{"formula": "FeCo2Ge2", "sg": "Pmma", "case": "(100) face, outermost layer Co (out of FeCo), subsurface CoGe2 and, on the other side, outermost layer Fe (out of FeCo), subsurface CoGe2", "xc": "r2SCAN", "mean surface energy [J/m²]": 1.87, "mean tensile surface stress averaged over directions [N/m]": -0.1}
{"formula": "Nb6W5Mo", "sg": "Immm", "xc": "r2SCAN", "elastic constant (C44) [GPa]": 61.0, "elastic constant (C55) [GPa]": 110, "elastic constant (C66) [GPa]": 60.7}
{"formula": "perovskite CaSnO3(010) with a CrN(100) overlayer", "xc": "r2SCAN+rVV10", "work of separation [J/m²]": 2.35, "shortest distance across [Å]": 2.01, "interface dipole [eV]": -0.12}
{"formula": "Sc4CuAuC2", "sg": "P-6m2", "xc": "r2SCAN", "formation energy [eV per atom]": -0.52}
{"formula": "Na4AuIBrCl", "sg": "P2/m", "case": "+1.6% uniaxial strain along [001]", "xc": "PBE0", "calculated band gap [eV]": 3.48}
{"formula": "Ba6SrIn2", "sg": "C2/m", "xc": "r2SCAN", "mean Bader charge (Ba) [e]": 0.48, "mean Bader charge (Sr) [e]": 1.15, "mean Bader charge (In) [e]": -2.01}
{"formula": "magnesium indium sulfide (MgIn2S4)", "sg": "I-42m", "xc": "PET-OMat-S+D3(BJ) (machine-learned potential)", "formation energy [eV per atom]": -0.90}
{"formula": "TbZn3", "sg": "Pnma", "case": "(100) surface, ending in TbZn over Zn", "xc": "r2SCAN", "surface energy [J/m²]": 1.45}
{"formula": "Fm-3m BaO(100) on I4mm BaSrTi2O6(110) [perovskite (100)]", "xc": "r2SCAN+rVV10", "work of separation [J/m²]": 3.03, "shortest distance across [Å]": 1.96, "interface dipole [eV]": -2.99}
{"formula": "Ga4Al2O9", "sg": "P-3c1", "case": "(0001) surface", "xc": "r2SCAN", "surface energy [J/m²]": 1.20}
{"formula": "NaBiIn4S8", "sg": "R3m", "xc": "r2SCAN+rVV10", "volume [Å³ per atom]": 24.3}
{"formula": "Mg2Zr2Ir3", "sg": "R-3m", "xc": "r2SCAN", "formation energy [eV per atom]": -0.72}
{"formula": "ZrTa3N6", "sg": "P21/m", "xc": "r2SCAN", "unscreened plasma energy of free electrons [eV]": 1.89, "least unscreened plasma energy over polarisations [eV]": 1.30, "lowest plasmon [eV]": 16.14, "sunlight absorbed by an opaque piece [%]": 67, "daylight through a 10 nm film [%]": 53, "width of hyperbolic range [eV]": 0.00}
{"formula": "AgSnF6", "sg": "P-1", "case": "at T = 300 K", "xc": "r2SCAN", "lattice thermal conductivity [W/(m K)]": 2.6, "isotopically pure lattice thermal conductivity [W/(m K)]": 2.6, "lattice thermal conductivity in 100 nm grains [W/(m K)]": 2.3, "lattice thermal diffusivity [mm²/s]": 1.1, "isochoric heat capacity [MJ/(m³ K)]": 2.43, "heat capacity weighted anharmonic linewidth percent of frequency": 4.9}
{"formula": "CaLa2S4", "sg": "I-42d", "xc": "r2SCAN", "static dielectric constant": 21.0}
{"formula": "magnesium antimonide (Mg3Sb2)", "sg": "R-3c", "xc": "r2SCAN+rVV10", "calculated least direct gap with spin-orbit coupling [eV]": 0.21}
{"formula": "Cd2TeS", "sg": "I-42d", "xc": "HSE06 + SOC", "undoped Seebeck coefficient with scattering by density of states (900 K) [μV/K]": -851}
{"formula": "γ-Si3N4", "sg": "Fd-3m", "case": "neutral N vacancy, N-rich", "xc": "r2SCAN", "formation energy [eV]": 5.64}
{"formula": "amorphous Hf82Zr18 oxide", "xc": "r2SCAN+rVV10", "remark": "a learned potential made the glass; this method failed its lab check; its conductivities tend to be low", "Allen-Feldman thermal conductivity at 300 K [W/(m K)]": 0.890, "thermal diffusivity at 300 K [mm²/s]": 0.347}
{"formula": "AgMnIn4S8", "sg": "R3m", "xc": "r2SCAN + SOC", "orbital moments (spins along c, Ag) [μB]": 0.008, "orbital moments (spins along a, Ag) [μB]": 0.008}
{"formula": "Ba12Au6N", "sg": "R-3", "xc": "r2SCAN", "formation energy [eV per atom]": -0.59}
{"formula": "SrAg2PbCl6", "sg": "R-3", "xc": "r2SCAN+rVV10", "formation energy [eV per atom]": -1.51}
{"formula": "CaIn2Te4", "sg": "Cccm", "xc": "r2SCAN+rVV10", "quadrupole coupling size (In) [MHz]": 82.5, "highest NQR line (In) [MHz]": 12.9}
{"formula": "TlLaGeSe4", "sg": "Pbca", "case": "aluminum substituting for germanium", "xc": "r2SCAN+rVV10 with HSE06 band edges", "unpaired electrons (charge +1)": 0.00, "unpaired electrons (charge 0)": 1, "unpaired electrons (charge -1)": 0.00}